Computed values

LDA predicts that tetragonal Sn2PbSi in #122 has a unit-cell volume of 479.4 Å³, a number of formula units Z of 4 and a volume per atom of 29.97 Å³. LDA gives trigonal FeSnN2 in #156 a unit-cell volume of 49.91 Å³, a number of formula units Z of 1 and a volume per atom of 12.48 Å³. r²SCAN gives double perovskite Ca2InNbO6 a unit-cell volume (20 atoms) of 249.8 Å³. GGA-PBE predicts that FeCrVO7 in Pm has a unit-cell volume of 589.2 Å³ and a number of formula units Z of 2. r²SCAN+D3(BJ) gives AsOF in P21 a unit-cell volume of 98.89 Å³ and a number of atoms in the cell of 6. GGA-PBEsol gives orthorhombic Y4S3O4 in #38 a unit-cell volume of 361.2 Å³ and a number of atoms in the cell of 22. LDA predicts that LiBiF6 in R-3 has a unit-cell volume (hexagonal axes) of 288.7 Å³, a number of formula units Z of 3 and a volume per atom of 12.03 Å³. LDA gives AgLiNb2O6 in R3 a unit-cell volume (hexagonal axes) of 338.6 Å³ and a number of atoms in the cell of 30. r²SCAN+D3(BJ) predicts that monoclinic aluminium thiophosphate in #12 has a unit-cell volume of 485.7 Å³ and a number of formula units Z of 4. PET-OMat-S (machine-learned potential) gives Na2LiMnF6 in Fm-3m a unit-cell volume of 484.3 Å³ and a number of atoms in the cell of 40. LDA gives L10-ordered MnGa a unit-cell volume (Z = 1) of 24.82 Å³. optB88-vdW predicts that cubic RbKHgTe in #216 has a unit-cell volume (16 atoms) of 587.9 Å³ and a volume per atom of 36.74 Å³. GGA-PBEsol gives ZrMo3N4 in Pm-3m a unit-cell volume (Z = 1) of 82.64 Å³ and a volume per atom of 10.33 Å³. MACE-MPA-0 (machine-learned potential) gives 2H-Si0.5Ge0.5 a unit-cell volume of 87.48 Å³ and a number of atoms in the cell of 4. rev-vdW-DF2 gives tetragonal Sc3RhNi2 in #123 a unit-cell volume (Z = 1) of 95.13 Å³. LDA predicts that tetragonal SiSSe in #119 has a unit-cell volume (24 atoms) of 521.1 Å³.